Na2 Se2 (P63/mmc) / HSE06 / theoretical min. direct gap: 1.42 eV / theoretical electronic band gap E_g with SOC included: 1.27 eV / theoretical minimum direct band gap with spin-orbit coupling: 1.27 eV
Ag2 S6 U1 Y2 (C2/m) / HSE06 / theoretical min. direct gap: 2.51 eV